{"compound": "Y₆VO₁₂", "space_group": "R3̄, no. 148", "method": "r2SCAN", "conventional cell volume (hexagonal axes) [Å³]": 748.4, "number of atoms in the cell": 57}
{"compound": "Sn", "space_group": "I4/mmm, no. 139", "method": "MACE-MPA-0+D3(BJ) (machine-learned potential)", "conventional cell volume (8 atoms) [Å³]": 290.1}
{"compound": "FeCoNi₅", "space_group": "R3m, no. 160", "method": "PBEsol", "unit cell volume (hexagonal axes) [Å³]": 219.8, "number of formula units Z": 3, "volume per atom [Å³]": 10.47}
{"compound": "In₄Te₃N", "space_group": "Pm3̄m, no. 221", "method": "PET-OMAD-S (machine-learned potential)", "volume of the unit cell (Z = 1) [Å³]": 206.7}
{"compound": "NaY2ScS4", "space_group": "C2/m", "method": "PET-MAD-S 1.6 (machine-learned potential)", "volume of the conventional unit cell (16 atoms) [Å³]": 327.6, "volume per atom [Å³]": 20.47}
{"compound": "LaRuPtSi₂", "space_group": "P4/nmm, no. 129", "method": "HSE06", "unit cell volume [Å³]": 176.8, "number of formula units Z": 2}
{"compound": "cubic SrSnO₃", "method": "rigid-ion Morse (force field)", "cell volume (5 atoms) [Å³]": 67.32}
{"compound": "Hf2N2O", "space_group": "C2/m", "method": "r2SCAN", "cell volume V [Å³]": 351.8, "number of atoms in the cell": 30, "volume per atom [Å³]": 11.73}
{"compound": "Pt₈Si", "space_group": "I4/mmm, no. 139", "method": "SOGGA", "conventional cell volume (18 atoms) [Å³]": 261.5}
{"compound": "Ti₅Sn₂Se₁₂", "space_group": "C2/m, no. 12", "method": "r2SCAN+rVV10", "conventional cell volume (Z = 2) [Å³]": 942.4, "volume per atom [Å³]": 24.80}
{"compound": "WSeS", "space_group": "P6₃mc, no. 186", "method": "HSE06+D3", "conventional cell volume [Å³]": 106.6, "number of formula units Z": 2, "volume per atom [Å³]": 17.77}
{"compound": "eta-AuSn₄", "space_group": "Ccce, no. 68", "method": "r2SCAN", "unit cell volume (20 atoms) [Å³]": 509.1}
{"compound": "SrYCu₄", "space_group": "C2/m, no. 12", "method": "r2SCAN", "volume of the unit cell [Å³]": 461.5, "number of formula units Z": 4}
{"compound": "CoPt₃GeSi₃", "space_group": "Pm, no. 6", "method": "r2SCAN", "unit cell volume [Å³]": 116.0, "number of atoms in the cell": 8, "volume per atom [Å³]": 14.50}
{"compound": "Sn7Si", "space_group": "Cm", "method": "r2SCAN", "cell volume [Å³]": 530.3, "number of formula units Z": 2, "volume per atom [Å³]": 33.15}
{"compound": "LaIrRhAs2", "space_group": "P4/nmm", "method": "r2SCAN", "unit cell volume [Å³]": 187.4, "number of atoms in the cell": 10}
{"compound": "Ba₂FeBiO₆", "space_group": "Fm3̄m, no. 225", "method": "MACE-MPA-0 (machine-learned potential)", "remark": "not the ground state", "unit cell volume [Å³]": 591.7, "number of atoms in the cell": 40}
{"compound": "Al₂Se₃", "space_group": "Imm2, no. 44", "method": "PET-MAD-S 1.6 (machine-learned potential)", "unit cell volume (10 atoms) [Å³]": 252.9, "volume per atom [Å³]": 25.29}
{"compound": "Sn₂S₃Te", "space_group": "C2/m, no. 12", "method": "HSE06+D3", "volume of the unit cell [Å³]": 624.6, "number of atoms in the cell": 24}
{"compound": "KCdCO₃Cl", "space_group": "P6̄m2, no. 187", "method": "PBEsol", "unit-cell volume [Å³]": 112.7, "number of atoms in the cell": 7}
{"compound": "spinel CdAl₂S₄", "space_group": "Fd3̄m, no. 227", "method": "r2SCAN", "unit cell volume [Å³]": 1093, "number of formula units Z": 8}
{"compound": "MgCd₃Te₃Se", "space_group": "R3m, no. 160", "method": "r2SCAN", "volume of the conventional unit cell (hexagonal axes) [Å³]": 794.2, "number of atoms in the cell": 24, "volume per atom [Å³]": 33.09}
{"compound": "SnSSe", "space_group": "P-6m2", "method": "PBE+D3(BJ)", "volume of the unit cell [Å³]": 137.2, "number of atoms in the cell": 6, "volume per atom [Å³]": 22.87}
{"compound": "rock-salt ScN", "method": "r2SCAN+rVV10", "unit cell volume (8 atoms) [Å³]": 90.48}
{"compound": "TaP", "space_group": "I4₁md, no. 109", "method": "r2SCAN", "cell volume V (8 atoms) [Å³]": 126.1}
{"compound": "Be₂CdPbSe₄", "space_group": "I4̄, no. 82", "method": "r2SCAN", "unit cell volume [Å³]": 381.3, "number of formula units Z": 2}
{"compound": "RuSe₂", "space_group": "Pa3̄, no. 205", "method": "PET-MAD-S 1.6 (machine-learned potential)", "cell volume V [Å³]": 215.8, "number of atoms in the cell": 12}
{"compound": "PbSnF₂Br₂", "space_group": "P4mm, no. 99", "method": "LDA", "unit cell volume (Z = 1) [Å³]": 122.0}
{"compound": "SrFeO₂", "space_group": "P4/mmm, no. 123", "method": "PW91", "unit cell volume [Å³]": 56.01, "number of formula units Z": 1}
{"compound": "CaMgC₃", "space_group": "Pmn2₁, no. 31", "method": "PBEsol", "unit cell volume (10 atoms) [Å³]": 143.6}
{"compound": "Pt2Cu", "space_group": "Cmcm", "method": "PBEsol", "conventional cell volume (12 atoms) [Å³]": 167.1}
{"compound": "Ga₂TeSe₄", "space_group": "I4/m, no. 87", "method": "PET-OMAD-S (machine-learned potential)", "volume of the conventional unit cell [Å³]": 351.9, "number of atoms in the cell": 14}